Simulation summary

1. SnSi2Ge3 (P3m1, #156): r²SCAN volume of the conventional unit cell 141.9 Å³, number of formula units Z 1, volume per atom 23.65 Å³
2. Fe7C3 (Pnma, #62): LDA volume of the unit cell 332.8 Å³, number of formula units Z 4
3. FeB-type zirconium monosilicide: BLYP unit cell volume (Z = 4) 147.9 Å³, volume per atom 18.49 Å³
4. Mn4CAs2 (P-62m, #189): GGA-PBE unit cell volume 255.8 Å³, number of atoms in the cell 21, volume per atom 12.18 Å³
5. Nb2SeS3Br4 (Cm, #8): MACE-MPA-0+D3(BJ) (machine-learned potential) unit cell volume (Z = 2) 474.7 Å³
6. YbCuO2 (R-3m, #166): r2SCAN+U volume of the conventional unit cell (hexagonal axes, Z = 3) 176.4 Å³
7. CoRuSi4 (P4/mmm, #123): GGA-PBE conventional cell volume 83.77 Å³, number of formula units Z 1
8. sodium metaphosphate (P-1, #2): r²SCAN volume of the unit cell (30 atoms) 379.5 Å³, volume per atom 12.65 Å³